DFT results

According to r2SCAN, BaGeO3 (space group No. 2) has a d_NN(Ge–O) of 1.71 angstrom and a d_NN(Ba–O) of 2.54 angstrom.
According to r2SCAN, Y2Rh9B6 (space group No. 191) has a d_NN(Rh–B) of 2.13 angstrom and a d_NN(Y–Rh) of 3.00 angstrom.